Calculations on PbSe (space group I4₁/amd) (carriers: electrons) with HSE06 yield a smallest HSE06 direct gap between the first and second conduction bands near the band edge (up to 5 eV) of 0.07 eV.
Calculations on BaSc₂F₈ (space group C2/m) with r2SCAN yield a stiffness coefficient c11 of 216 GPa, a stiffness coefficient c12 of 59.6 GPa, a stiffness coefficient c13 of 73.4 GPa, a stiffness coefficient c22 of 194 GPa, a stiffness coefficient c23 of 75.9 GPa and a stiffness coefficient c33 of 177 GPa.
Calculations on an aluminum dopant on a magnesium site (Al(Mg)) in Mg₃V₂O₈ (space group R-3m) (in the growth that favours it most) with r2SCAN with HSE06 band edges (remark: further charges may be stable) yield a ΔEf(q = +1) with the Fermi energy at the VBM of -2.37 eV and a ΔEf(q = 0) with the Fermi energy at the VBM of 1.63 eV.
Calculations on Zr₃W₃Ir₂ (space group Pmm2) with PET-MAD-S 1.6 (machine-learned potential) yield a frequency of the lowest Γ-point optical mode (negative values denote imaginary frequencies) of 85.79 cm⁻¹.